Simulation summary

rhombohedral Mg2SeBr2 (R-3m) was studied in HSE, where its calculated E_g (1L) equals 4.08 eV.
Within r²SCAN with HSE06 band edges, Va_O in columbite-type V2MgO6 (Pbcn) (site 8d at 0.08 0.12 0.6) (remark: further charges may be stable) is found to have a zero-phonon line for hole capture in charge state +1 of 2.57 eV, a Franck-Condon shift d_FC for capture of a hole by a center of charge +1 of 0.79 eV, a mean energy of the phonons coupled to hole capture by a centre of charge +1 of 74 meV, a lower bound on the Huang–Rhys factor S for hole capture in charge state +1 of 10.6, a classical barrier ΔE_b for non-radiative hole capture in the +1 charge state of 1.01 eV and a luminescence peak if a centre of charge +1 captures a hole radiatively of 1.78 eV.
Within HSE, Mg2Pb2P3As (C2) is found to have an average of the 4 shortest interatomic distances from the Pb site of 2.627 Å.
Within r²SCAN, hexagonal Al3Zr5C (P63/mcm) is found to have a n(Zr 4d) per atom summed over filled states of 3.0, a mean energy of the filled zirconium 4d states measured from the Fermi level of -1.77 eV, a n(Al 3p) per atom summed over filled states of 2.3, a mean energy of the filled aluminum 3p states measured from the Fermi level of -1.82 eV, a n(C 2p) per atom summed over filled states of 3.2 and a mean energy of the filled carbon 2p states measured from the Fermi level of -2.96 eV.